First-principles data

monoclinic Ni₃RhCu₂ (C2/c)
functional: r2SCAN + SOC
net spin magnetization: 0.40 T

tetragonal Hf₂FeIr (P4/mmm)
functional: r2SCAN + SOC
net spin magnetization: 0.16 T

tetragonal MoCrRh₆ (P4/mmm)
functional: r2SCAN + SOC
net spin magnetization: 0.24 T

cubic Fe₅Co₂₄ (I-43m)
functional: r2SCAN + SOC
net spin magnetization: 2.10 T

orthorhombic MnFe₃Al₂ (Cmmm)
functional: r2SCAN + SOC
net spin magnetization: 1.58 T

Fe5Al3 (Im-3m)
functional: r2SCAN + SOC
net spin magnetization: 1.41 T

monoclinic Pb₂CuCl₆ (P2₁/c)
functional: r2SCAN + SOC
net spin magnetization: 0.05 T

Mn4Co8Ga3Ge (R-3m)
functional: r2SCAN + SOC
net spin magnetization: 1.15 T

cubic VFeNiSi (F-43m)
functional: r2SCAN + SOC
net spin magnetization: 0.21 T

tetragonal Y₅Zr₄Co₄ (I4/m)
functional: r2SCAN + SOC
net spin magnetization: 0.13 T

rhombohedral VNiRh₂ (R-3m)
functional: r2SCAN + SOC
net spin magnetization: 0.11 T

cubic HfMnRuIr (F-43m)
functional: r2SCAN + SOC
net spin magnetization: 0.80 T

tetragonal NbVFe₂ (P4/mmm)
functional: r2SCAN + SOC
net spin magnetization: 0.52 T

monoclinic RbTi₂Br₆ (C2/m)
functional: r2SCAN + SOC
net spin magnetization: 0.12 T

CrNi15Sn4 (P4/mmm)
functional: r2SCAN + SOC
net spin magnetization: 0.08 T

monoclinic Ta₂CoAs (P2₁/m)
functional: r2SCAN + SOC
net spin magnetization: 0.14 T